Computed values

| formula | symmetry | system | method | result |
|---|---|---|---|---|
| MoPt2 | Cmmm | - | PBEsol+DMFT | electronic heat capacity coefficient 5.817 mJ/(mol K²) |
| In$_2$Si$_2$O$_7$ | C2/m | - | r2SCAN meta-GGA | phonon entropy S$_{ph}$(50 K) 10 J/(mol K); phonon entropy S$_{ph}$(100 K) 44 J/(mol K); phonon entropy S$_{ph}$(200 K) 118 J/(mol K); phonon entropy S$_{ph}$(298 K) 184 J/(mol K); phonon entropy S$_{ph}$(600 K) 334 J/(mol K); phonon entropy S$_{ph}$(1000 K) 464 J/(mol K) |
| (100) VRhAs surface | Pnma | 9.1 Å thin film | PBEsol+DMFT | electronic heat capacity coefficient 5.952 mJ/(mol K²) |
| HfFeZn2 | Cmcm | - | r2SCAN meta-GGA | distance to the convex hull 177 meV per atom; cohesive energy of the solid 3.55 eV per atom; N(E$_F$) 0.60 per eV per atom; unrenormalised electronic heat capacity coefficient 5.64 mJ/(mol K²); density 9.87 g/cc; heat of formation with spin-orbit effects included -0.053 eV per atom |
| TiMnIrSn | F-43m | - | r2SCAN meta-GGA | distance to the convex hull 126 meV per atom; cohesive energy of the solid 5.00 eV per atom; N(E$_F$) 0.46 per eV per atom; unrenormalised electronic heat capacity coefficient 4.36 mJ/(mol K²); density 10.79 g/cc; heat of formation with spin-orbit effects included -0.420 eV per atom |
| AgGaAl$_5$ | P4/mmm | - | r2SCAN meta-GGA | distance to the convex hull 108 meV per atom; cohesive energy of the solid 3.29 eV per atom; N(E$_F$) 0.41 per eV per atom; unrenormalised electronic heat capacity coefficient 6.86 mJ/(mol K²); density 4.24 g/cc |
| CaPt$_2$AlSi | P4/nmm | - | r2SCAN meta-GGA | distance to the convex hull 1 meV per atom; cohesive energy of the solid 5.43 eV per atom; N(E$_F$) 0.53 per eV per atom; unrenormalised electronic heat capacity coefficient 6.20 mJ/(mol K²); density 9.00 g/cc; heat of formation with spin-orbit effects included -1.070 eV per atom |
| Fe$_2$Al$_3$Si | Fd$\bar{3}$m | - | r2SCAN meta-GGA | heat capacity C$_v$ at 50 K 11.4 J/(mol K); heat capacity C$_v$ at 100 K 55.2 J/(mol K); heat capacity C$_v$ at 200 K 110.4 J/(mol K); heat capacity C$_v$ at 298 K 129.6 J/(mol K); heat capacity C$_v$ at 600 K 144.0 J/(mol K); heat capacity C$_v$ at 1000 K 147.6 J/(mol K) |
| La$_2$Ir$_3$AgGe$_4$ | P$\bar{4}$m2 | - | r2SCAN meta-GGA | distance to the convex hull 61 meV per atom; cohesive energy of the solid 5.49 eV per atom; N(E$_F$) 0.47 per eV per atom; unrenormalised electronic heat capacity coefficient 11.0 mJ/(mol K²); density 10.78 g/cc; heat of formation with spin-orbit effects included -0.727 eV per atom |
| YbRhSn | P$\bar{6}$2m | - | r2SCAN meta-GGA | distance to the convex hull 15 meV per atom; cohesive energy of the solid 4.39 eV per atom; N(E$_F$) 0.97 per eV per atom; unrenormalised electronic heat capacity coefficient 6.87 mJ/(mol K²); density 10.51 g/cc; heat of formation with spin-orbit effects included -0.836 eV per atom |
| PaRuZn$_2$ | P2$_1$/m | - | r2SCAN meta-GGA | distance to the convex hull 0.0 meV per atom; cohesive energy of the solid 4.34 eV per atom; N(E$_F$) 0.42 per eV per atom; unrenormalised electronic heat capacity coefficient 4.00 mJ/(mol K²); density 10.9 g/cc; heat of formation with spin-orbit effects included -0.437 eV per atom |
| ScRu$_2$RhC | P4/mmm | - | r2SCAN meta-GGA | distance to the convex hull 35 meV per atom; cohesive energy of the solid 6.33 eV per atom; N(E$_F$) 0.37 per eV per atom; unrenormalised electronic heat capacity coefficient 4.40 mJ/(mol K²); density 9.01 g/cc |
| KTe | Pbam | - | DFT (PBEsol) | lowest optical phonon frequency at Γ (imaginary shown as negative) 16.42 cm-1; directionally averaged linear coefficient of thermal expansion (CTE) at 300 K 37.95 ppm/K; thermodynamic Grüneisen parameter γ$_{th}$ at 300 K 1.659; constant-pressure heat capacity at 300 K 3.115 k_B per atom; entropy at 298.15 K 5.864 k_B per atom |
| CaAg$_4$Al$_8$ | I4/mmm | - | r2SCAN meta-GGA | distance to the convex hull 28 meV per atom; cohesive energy of the solid 3.38 eV per atom; N(E$_F$) 0.24 per eV per atom; unrenormalised electronic heat capacity coefficient 7.4 mJ/(mol K²); density 5.00 g/cc |
| Ni3InSnS2 | R-3m | - | r2SCAN meta-GGA | distance to the convex hull 26 meV per atom; cohesive energy of the solid 4.07 eV per atom; N(E$_F$) 0.61 per eV per atom; unrenormalised electronic heat capacity coefficient 10.08 mJ/(mol K²); density 6.93 g/cc; heat of formation with spin-orbit effects included -0.420 eV per atom |
| SrCdAlF7 | Pnma | - | PET-MAD, harmonic, at constant volume, on a structure that the potential relaxed and DFT didn't | harmonic heat capacity at 298 K by a learned potential 208 J/(mol K) |
| Ca$_2$RuRhSi$_2$ | P$\bar{4}$m2 | - | r2SCAN meta-GGA | distance to the convex hull 0.0 meV per atom; cohesive energy of the solid 5.03 eV per atom; N(E$_F$) 0.47 per eV per atom; unrenormalised electronic heat capacity coefficient 6.60 mJ/(mol K²); density 4.77 g/cc |
| Y2IrAgAl4 | Amm2, no. 38 | - | r2SCAN meta-GGA | distance to the convex hull 61 meV per atom; cohesive energy of the solid 4.76 eV per atom; N(E$_F$) 0.36 per eV per atom; unrenormalised electronic heat capacity coefficient 6.80 mJ/(mol K²); density 6.31 g/cc; heat of formation with spin-orbit effects included -0.681 eV per atom |
| RhSiSe$_3$Cl | C2/m | - | PET-MAD, harmonic, at constant volume, on a structure that the potential relaxed and DFT didn't | harmonic heat capacity at 298 K by a learned potential 135.6 J/(mol K) |
| U$_2$RuGa$_8$ | P4/mmm | - | r2SCAN meta-GGA | distance to the convex hull 0.0 meV per atom; cohesive energy of the solid 4.06 eV per atom; N(E$_F$) 0.35 per eV per atom; unrenormalised electronic heat capacity coefficient 9.1 mJ/(mol K²); density 9.23 g/cc; heat of formation with spin-orbit effects included -0.431 eV per atom |
| BeP2 | C2/c | - | r2SCAN meta-GGA | heat capacity C$_v$ at 50 K 4.2 J/(mol K); heat capacity C$_v$ at 100 K 17.1 J/(mol K); heat capacity C$_v$ at 200 K 40.5 J/(mol K); heat capacity C$_v$ at 298 K 54.3 J/(mol K); heat capacity C$_v$ at 600 K 68.7 J/(mol K); heat capacity C$_v$ at 1000 K 72.6 J/(mol K) |
| BaAg$_3$S$_3$ | P6$_3$/m | - | r2SCAN+rVV10 | distance to the convex hull 123 meV per atom; cohesive energy of the solid 3.68 eV per atom; N(E$_F$) 0.41 per eV per atom; unrenormalised electronic heat capacity coefficient 6.72 mJ/(mol K²); density 5.20 g/cc |
| SrNiIn$_4$ | Cmcm | - | r2SCAN meta-GGA | heat capacity C$_v$ at 50 K 75.6 J/(mol K); heat capacity C$_v$ at 100 K 120.6 J/(mol K); heat capacity C$_v$ at 200 K 141.0 J/(mol K); heat capacity C$_v$ at 298 K 145.8 J/(mol K); heat capacity C$_v$ at 600 K 148.8 J/(mol K); heat capacity C$_v$ at 1000 K 149.4 J/(mol K) |
| Sc3AlO | Pm-3m | - | PET-OMAD-S (machine-learned potential) | lowest optical phonon frequency at Γ (imaginary shown as negative) 229.8 cm-1; directionally averaged linear coefficient of thermal expansion (CTE) at 300 K 12.09 ppm/K; thermodynamic Grüneisen parameter γ$_{th}$ at 300 K 1.620; constant-pressure heat capacity at 300 K 109.20 J/(mol K); entropy at 298.15 K 115.50 J/(mol K) |